First-principles data

formula, space group, case, functional, remark, result
hexagonal Mg3BN3, -, silicon replacing boron (Si(B)), HSE06, -, transition level above valence band (+1/0) 0.45 eV; transition level below conduction band (+1/0) 2.08 eV; transition level above valence band (0/-1) 1.40 eV; transition level below conduction band (0/-1) 1.14 eV
YCu2ScO2Se2, P4mm, -, r²SCAN with spin–orbit coupling, "The undoped crystal's own electrons and holes change the coefficient by 10 μV/K or more up to 10¹⁸ per cm³ at 900 K, and the second set's often at heavier doping and lower temperature too. Those values hang on the gap, and on giving electrons and holes the same relaxation time. r2SCAN usually makes a gap too narrow. HSE06 gives these bands a gap of 2.10 eV", undoped conductivity over relaxation time (600 K) 2.3e-05 ×10¹⁸ per Ω m s; undoped conductivity over relaxation time (900 K) 0.0032 ×10¹⁸ per Ω m s
La2Mg16Al, R3m, -, r²SCAN, -, bulk modulus 41 GPa
SmH2I, R-3m, -, r²SCAN+rVV10, -, field gradient Vzz (I) 9.14 ×10²¹ V/m²; field gradient's asymmetry (I) 0.00; quadrupole coupling size (I) 152 MHz; highest NQR line (I) 45.6 MHz
Zn9YCa2, "R-3m, rhombohedral", -, r²SCAN, -, elastic constant (C11) 119 GPa; elastic constant (C12) 47.2 GPa; elastic constant (C13) 41.7 GPa; elastic constant (C33) 133 GPa; elastic constant (C44) 42.7 GPa; elastic constant (C14) 0.7 GPa
amorphous (HfO2)0.697(Al2O3)0.124(SiO2)0.09(ZrO2)0.09, -, -, r²SCAN+rVV10, a learned potential made the glass; this method failed its lab check; its conductivities tend to be low, Allen-Feldman thermal conductivity (600 K) 0.958 W/(m K)
Cu2Sc3Ge4, "C2/m, monoclinic", -, r²SCAN, -, elastic constant (C46) 2.4 GPa
Co3AgAu3, I4mm, -, EAM (force field), without LO-TO splitting, highest zone-center phonon frequency 264 cm-1
IrV2Si2, "P4/mbm, tetragonal", -, r²SCAN, -, mean Bader basin volume (V) 10.4 Å³; mean Bader basin volume (Ir) 23.0 Å³; mean Bader basin volume (Si) 12.6 Å³
Ga4Ni4Ba3, "I-43m, cubic", -, r²SCAN, -, states at the Fermi level 0.73 per eV per atom
Al3Co2Ta, "P4/mmm, tetragonal", -, SCAN, -, density of states within about 0.2 eV of the Fermi level 0.459 states/eV per atom
LiCo2Ge, Fm-3m, -, r²SCAN, -, reflectance (450 nm) 46 %; reflectance (550 nm) 53 %; reflectance (633 nm) 59 %; reflectance (650 nm) 58 %
Cu2ZnTiS4, I-42m, holes, HSE06 with spin–orbit coupling, -, Seebeck coefficient at 300 K (doping 1e+18 per cm³) 641 μV/K; Seebeck coefficient at 300 K (doping 1e+19 per cm³) 443 μV/K; Seebeck coefficient at 300 K (doping 1e+20 per cm³) 250 μV/K; Seebeck coefficient at 300 K (doping 1e+21 per cm³) 101 μV/K
BiZnO3, R3, "Cl on O's site, site 9b at 0.01 0.31 0.88, in equilibrium with the phases into which the crystal would decompose", r²SCAN with HSE06 band edges, further charges may be stable, formation energy with Fermi level in mid gap 2.33 eV
Be3Mg4S6Se, "R3m, rhombohedral", -, SevenNet-0 (machine-learned potential), -, formation energy -1.12 eV/atom
SnRb4O3, "Pbca, orthorhombic", -, HSEsol, -, electronic permittivity 3.34